r²SCAN, quasi-harmonic to first order run on Cd3BeS4 [I-42m] finished: mean linear thermal expansion coefficient at room temperature from r2SCAN = 6.0 ppm/K, mean linear CTE (300–1000 K, r2SCAN) = 7.1 ppm/K, average Grüneisen parameter at room temperature (r2SCAN) = 0.73, r2SCAN thermal pressure coefficient at room temperature = 1.21 MPa/K